First-principles data

r²SCAN+rVV10 predicts that C22H38O6 (#1) has an energy above hull of 156 meV/atom, a cohesive energy of 4.44 eV/atom and a density of 1.30 g/cm³. HSE gives Cu2SF (#74) a computed band gap of 0.00 eV. r²SCAN+U predicts that Sr3Mn2ScO9 (P-3m1) has a reflectance (450 nm) of 22 %, a reflectance (550 nm) of 22 %, a reflectance (633 nm) of 17 % and a reflectance (650 nm) of 16 %. DD-PBE0 predicts that zinc-blende beryllium selenide (#216) ((111)-plane biaxial strain: -3%, cell clamped out of plane) has a computed band gap of 3.34 eV. Measurements on unstrained BeSe (F-43m) find a band gap of 4.2 eV. r²SCAN+U gives Li5CrBr4Cl4 (Cmmm) an electron density of states mass of 12 m_e, an effective density of conduction states at 300 K of 1e+21 per cm³, a distance to the next conduction band of its spin of 0.01 eV, a hole mass of 1.3 m_e, a hole density of states mass of 3.5 m_e and an effective density of valence states at 300 K of 1.6e+20 per cm³. r²SCAN gives V2Pd9Au (P4/mmm) a sizes of spin moments (with spin-orbit coupling, V) of 1.56 μB. r²SCAN predicts that Np4CdO12 (#2) has a volume of 16.4 Å³ per atom. r²SCAN+rVV10 with HSE06 band edges predicts that a Pm substitutional on Ga in 2H-gallium(III) antimonide (optimal growth conditions for forming the defect) has a formation energy with Fermi level in mid gap of 2.21 eV. PBEsol+SOC predicts that Li3UO4 (I4/mmm) has a largest spin moment on one atom of 0.889 μB and a largest orbital moment on one atom, in size of 1.174 μB. r²SCAN0 gives Rb2FrI2Br (#8) a computed band gap of 5.61 eV. SevenNet-l3i5+D3(BJ) (machine-learned potential) gives PNO2F6 (C2/m) (at 3 GPa) a lowest optical phonon at the zone centre (negative if imaginary) of 22.28 cm⁻¹. r²SCAN+D3(BJ) predicts that elemental bromine (#64) (2 GPa) has an electron effective mass of 2.67 electron masses. r²SCAN gives Ni2TiMgSb2 (#122) an electrons per atom (filled shells, Ti 3d) of 2.9, a band centre from the valence band top (filled shells, Ti 3d) of -2.09 eV, an electrons per atom (filled shells, Ni 3d) of 9.0, a band centre from the valence band top (filled shells, Ni 3d) of -2.41 eV, an electrons per atom (filled shells, Sb 5s) of 1.6 and a band centre from the valence band top (filled shells, Sb 5s) of -10.30 eV. r²SCAN gives Al5Pt3Y2 (#36) a plasma frequency of 3.52 eV, a rms Fermi velocity of 4.60 ×10⁵ m/s, a resistivity times mean free path of 19.3 ×10⁻¹⁶ Ω m², a lowest plasma frequency of 1.66 eV, a highest plasma frequency of 5.20 eV and a resistivity times mean free path along best axis of 9.28 ×10⁻¹⁶ Ω m². r²SCAN+rVV10 predicts that BiCdBaK2Sb (#26) has an electrons per atom (filled shells, K 3p) of 6.0, a band centre from the valence band top (filled shells, K 3p) of -14.97 eV, an electrons per atom (filled shells, Ba 5p) of 6.0, a band centre from the valence band top (filled shells, Ba 5p) of -13.41 eV, an electrons per atom (filled shells, Cd 4d) of 10 and a band centre from the valence band top (filled shells, Cd 4d) of -8.63 eV. r²SCAN gives AuSi (C2/m) a reflectance (450 nm) of 50 %, a reflectance (550 nm) of 48 %, a reflectance (633 nm) of 45 % and a reflectance (650 nm) of 45 %. HSE predicts that substitutional Sb on the Si site at the NiSi(010)/Si(001) interface (incorporated dose: 1.69x10^14 at/cm2) (remark: an idealized interface; the same calculation in r2SCAN failed its lab check) has an electron barrier of 0.43 eV and a hole barrier of 0.72 eV. r²SCAN predicts that SnCuMg (#216) has a computed band gap of 0.00 eV. r²SCAN with HSE06 band edges predicts that a film of YGa on 3C-SiC(110) (remark: this method failed its lab check) has an electron barrier of 0.42 eV and a hole barrier of 1.80 eV. r²SCAN gives Cu2Mg2Ba3P4 (#164) (300 K) a lattice thermal conductivity (a) of 2.8 W/(m K), a lattice thermal conductivity (b) of 2.8 W/(m K) and a lattice thermal conductivity (c) of 2.2 W/(m K). r²SCAN+U predicts that Co2La2O5 (#62) has a mean Bader charge (La) of 2.12 e, a mean Bader charge (Co) of 1.29 e and a mean Bader charge (O) of -1.36 e. r²SCAN+U+rVV10 gives CuIBr (P21/c) a formation energy of -0.30 eV per atom. r²SCAN+rVV10 shifted to the HSE06 gap gives C4H4N6 (Fdd2) a refractive index at long wavelengths of 1.74, an electronic permittivity of 3.01, a refractive index at 589 nm of 1.77, a birefringence at long wavelengths of 0.267, a birefringence at 589 nm of 0.282 and a Abbe number of 33. r²SCAN+rVV10 gives orthorhombic K2PtS2(011) covered by cubic ZnS(110) a work of separation of 0.359 J/m², a shortest distance across of 2.42 Å and an interface dipole of 1.77 eV.